{"formula": "α-quartz silicon(IV) oxide", "case": "hafnium at the silicon position complexed with a copper interstitial", "xc": "r2SCAN", "remark": "the host may rearrange around Hf_Si–Cu_i(-1)", "metastable (-1/0) CTL above the VBM [eV]": 4.09}
{"formula": "m-hafnium(IV) oxide", "case": "carbon at the oxygen position complexed with sulfur at the oxygen position", "xc": "r2SCAN", "remark": "C_O–S_O(+6) may not be converged; a level of C_O–S_O may be missing", "metastable (+6/+7) CTL above the VBM [eV]": -0.51, "metastable (+5/+6) CTL above the VBM [eV]": 2.08}
{"formula": "sapphire (aluminum(III) oxide)", "case": "carbon at the aluminum position complexed with magnesium at the aluminum position", "xc": "r2SCAN", "metastable (-3/-2) CTL above the VBM [eV]": 5.58}
{"formula": "sphalerite (zinc monosulfide)", "case": "zinc-site vacancy", "xc": "HSE06", "metastable (-1/0) CTL above the VBM [eV]": 1.00, "metastable (-1/0) CTL below the CBM [eV]": 2.38, "metastable (-2/-1) CTL above the VBM [eV]": 0.87, "metastable (-2/-1) CTL below the CBM [eV]": 2.50}